Calculated properties

formula & space group & case & theory & harmonic heat capacity at 298 K by a learned potential [J/(mol K)] \\
\hline
CrGaMoTe$_4$ & P3m1 & - & PET-OMat, harmonic, at constant volume, on a structure that the potential relaxed and DFT didn't & 167.3 \\
Al$_2$MoO$_5$ & P2$_1$/c & - & PET-MAD, harmonic, at constant volume, on a structure that the potential relaxed and DFT didn't & 138.4 \\
CuNa$_2$O$_4$Zr & C2/m & - & a learned potential, harmonic, at constant volume, without any electrons' part, on a structure that the potential relaxed and DFT didn't & 162.4 \\
Si27O52 & C2 & - & a learned potential, harmonic, at constant volume, without any electrons' part, on a structure that the potential relaxed and DFT didn't & 1153 \\
Be$_8$Mg$_2$S$_3$Se$_7$ & P$\bar{4}$m2 & element: Mg & a learned potential, harmonic, at constant volume, without any electrons' part, on a structure that the potential relaxed and DFT didn't & 396 \\
Hf$_2$MnO$_5$ & Cmcm & - & PET-OMat, harmonic, at constant volume, on a structure that the potential relaxed and DFT didn't & 157.6 \\
F$_6$MgMnNa$_2$ & Pca2$_1$ & - & a learned potential, harmonic, at constant volume, on a structure that the potential relaxed and DFT didn't & 215 \\
AgLaMgSe3 & Pnma & - & PET-MAD, harmonic, at constant volume, on a structure that the potential relaxed and DFT didn't & 144.6 \\
AlTiNbO6 & Pc & - & a learned potential, harmonic, at constant volume, on a structure that the potential relaxed and DFT didn't & 158.4 \\
BiNbSn$_2$ & C2 & - & a learned potential, harmonic, at constant volume, without any electrons' part, on a structure that the potential relaxed and DFT didn't & 96.4 \\
MnO$_8$Pd$_2$Zn$_2$ & C2/m & - & a learned potential, harmonic, at constant volume, without any electrons' part, on a structure that the potential relaxed and DFT didn't & 235 \\
Sb$_2$SrTe$_4$ & Pnma & - & PET-MAD, harmonic, at constant volume, on a structure that the potential relaxed and DFT didn't & 172.2 \\
La3NdNi2Ti2O12 & P-1 & - & a learned potential, harmonic, at constant volume, without any electrons' part, on a structure that the potential relaxed and DFT didn't & 396 \\
As$_4$BaCo$_2$Nb$_2$ & Pmna & - & PET-OMat, harmonic, at constant volume, on a structure that the potential relaxed and DFT didn't & 212.4 \\
As$_{14}$Cd$_{13}$Mg$_2$Sr$_6$ & P$\bar{3}$ & element: Cd & a learned potential, harmonic, at constant volume, without any electrons' part, on a structure that the potential relaxed and DFT didn't & 840 \\
Bi2ZnZrO6 & P21/c & - & PET-MAD, harmonic, at constant volume, on a structure that the potential relaxed and DFT didn't & 211 \\
CuO$_6$Sc$_3$ & P$\bar{1}$ & - & PET-MAD, harmonic, at constant volume, on a structure that the potential relaxed and DFT didn't & 189 \\
GaO$_4$YZn & Pnma & - & PET-MAD, harmonic, at constant volume, on a structure that the potential relaxed and DFT didn't & 138.6 \\
CdGa$_{16}$Se$_{16}$Sr$_7$Te$_{16}$ & P2 & element: Cd & a learned potential, harmonic, at constant volume, without any electrons' part, on a structure that the potential relaxed and DFT didn't & 1338 \\
Ba$_2$Pd$_7$ & R$\bar{3}$m & - & a learned potential, harmonic, at constant volume, without any electrons' part, on a structure that the potential relaxed and DFT didn't & 217.8 \\
AsKMnO$_4$ & R$\bar{3}$ & - & a learned potential, harmonic, at constant volume, on a structure that the potential relaxed and DFT didn't & 134.4 \\
Mg3O2(SeO3) & P-1 & - & PET-MAD, harmonic, at constant volume, on a structure that the potential relaxed and DFT didn't & 168.3 \\
YRu3P4 & P21/m & - & PET-OMat, harmonic, at constant volume, on a structure that the potential relaxed and DFT didn't & 175.2 \\
Al$_2$S$_5$Zr & I$\bar{4}$m2 & - & PET-MAD, harmonic, at constant volume, on a structure that the potential relaxed and DFT didn't & 173.6 \\